DFT results

| formula | space group | method | result |
|---|---|---|---|
| La4Ti4SiGeO18 | Cm | BEEF-vdW | conventional cell volume (56 atoms) 735.6 Å³; volume per atom 13.14 Å³ |
| LaLuCu2O2Te2 | P4mm | HSE06 | conventional cell volume (Z = 1) 155.1 Å³ |
| ZnHg5S2Te4 | P3m1 | PBEsol | conventional cell volume 363.8 Å³; number of formula units Z 1 |
| Tb-Co-Ni compound TbCo2Ni3 | Cmmm | PBEsol | conventional cell volume (Z = 2) 155.3 Å³ |
| CsGdO2 | P63/mmc | TM | conventional cell volume (8 atoms) 151.0 Å³ |
| Ba4SnGe3O12 | P1 | PBEsol | conventional cell volume 340.3 Å³; number of atoms in the cell 20; volume per atom 17.02 Å³ |
| vanadium tantalum carbide (VTaC2) | R-3m | PBEsol | conventional cell volume (hexagonal axes) 119.4 Å³; number of atoms in the cell 12; volume per atom 9.948 Å³ |
| Pt-Rh-Al compound Pt3Rh3Al2 | Pmmm | r2SCAN | conventional cell volume 113.5 Å³; number of formula units Z 1 |
| MoWGe4 | Cmmm | MACE-MPA-0 (machine-learned potential) | conventional cell volume 187.0 Å³; number of formula units Z 2 |
| ScH2(BH4) | Pban | PBE | conventional cell volume (Z = 2) 116.5 Å³ |
| Sn2PbTe3 | P6322 | LAK | conventional cell volume (Z = 2) 437.9 Å³ |
| tin silicide (Sn5Si3) | P-43m | PBEsol | conventional cell volume 232.1 Å³; number of formula units Z 1 |
| Hf2ReS3Se2Te | Cm | r2SCAN+rVV10 | conventional cell volume (Z = 2) 410.3 Å³ |
| Nb4MnRu | Pmmn | MACE-MPA-0 (machine-learned potential) | conventional cell volume (Z = 2) 194.3 Å³; volume per atom 16.20 Å³ |
| SrPd2Si2 | I4/mmm | r2SCAN | conventional cell volume (Z = 2) 185.1 Å³ |
| lanthanum actinium aluminum oxide (LaAcAl2O6) | P4/mmm | HSE06 | conventional cell volume 110.9 Å³; number of atoms in the cell 10 |
| magnesium zinc beryllium telluride (MgZn2Be2Te5) | C2 | r2SCAN+rVV10 | conventional cell volume 532.0 Å³; number of atoms in the cell 20; volume per atom 26.60 Å³ |
| cadmium scandium oxide (CdSc2O) | R-3m | r2SCAN | conventional cell volume (hexagonal axes) 199.3 Å³; number of formula units Z 3; volume per atom 16.61 Å³ |
| rubidium thallium scandium fluoride (Rb2TlScF6) | F-43m | HSE06 | conventional cell volume (Z = 4) 811.2 Å³ |
| Nb9AsO25 | P4/n | r2SCAN | conventional cell volume (70 atoms) 947.7 Å³ |
| tantalum gold carbide (Ta6Au5C4) | P-3m1 | r2SCAN | conventional cell volume 218.2 Å³; number of formula units Z 1 |
| Ti-Co-Hg compound Ti4CoHg | P4/mmm | PBEsol | conventional cell volume (Z = 1) 94.27 Å³; volume per atom 15.71 Å³ |
| V4MoPt5 | P4/mmm | PBEsol | conventional cell volume (10 atoms) 140.0 Å³ |
| magnesium mercury telluride (Mg3HgTe4) | R3m | PBEsol | conventional cell volume (hexagonal axes) 809.0 Å³; number of formula units Z 3; volume per atom 33.71 Å³ |
| SrTiO3 (strontium titanate) | Amm2 | PBEsol | conventional cell volume 119.8 Å³; number of atoms in the cell 10 |
| Sr-Ca-Au-Al compound SrCaAu2Al2 | P-3m1 | PET-OMat-S (machine-learned potential) | conventional cell volume 146.1 Å³; number of atoms in the cell 6 |
| RbSbTe2 | R3m | PBEsol | conventional cell volume (hexagonal axes) 436.4 Å³; number of atoms in the cell 12 |
| PbGe2S3 | Immm | PBEsol | conventional cell volume 255.9 Å³; number of atoms in the cell 12; volume per atom 21.33 Å³ |
| Hf-Zr-Mn compound Hf3ZrMn8 | P3m1 | SevenNet-0 (machine-learned potential) | conventional cell volume 170.6 Å³; number of formula units Z 1 |
| lanthanum indium antimonide (LaInSb2) | Cmcm | r2SCAN | conventional cell volume (16 atoms) 506.1 Å³ |
| vanadium arsenide (V5As3) | P6_3/mcm | r2SCAN | conventional cell volume 228.2 Å³; number of formula units Z 2 |
| YBr4O2(ClO2) | P-1 | r2SCAN+rVV10 | conventional cell volume (20 atoms) 427.0 Å³ |